First-principles data

ZnMgTe2 in Pmn21, no. 31; r²SCAN+rVV10; vibrational free energy F_vib at T = 50 K 25 meV/atom; vibrational free energy F_vib at T = 100 K 19 meV/atom; vibrational free energy F_vib at T = 200 K -5 meV/atom; vibrational free energy F_vib at T = 298 K -41 meV/atom; vibrational free energy F_vib at T = 600 K -195 meV/atom; vibrational free energy F_vib at T = 1000 K -457 meV/atom